Calculated properties

When a Cu(Cd) center (site 2 of 2) in monoclinic Ba₂Cd₂As₃ (C2/m) (1 out of 12) is calculated with r²SCAN (remark: doubtful: a label or description may not fit the structure that was computed), the average distance from the dopant site to its 4 nearest neighbors is 2.597 Å.